Simulation summary

- U<sub>5</sub>Ge<sub>4</sub> [P6<sub>3</sub>/mcm]: r2SCAN mean atomic volume 23.1 A^3/atom
- In<sub>2</sub>AlP<sub>2</sub>As [Cm]: HSE06 mean atomic volume 24.5 A^3/atom
- RuCuCo [Pmm2]: PET-OMat-S (machine-learned potential) mean atomic volume 12.3 A^3/atom
- Ca<sub>2</sub>Zn<sub>4</sub>InGe<sub>3</sub> [P-4m2]: r2SCAN mean atomic volume 19.8 A^3/atom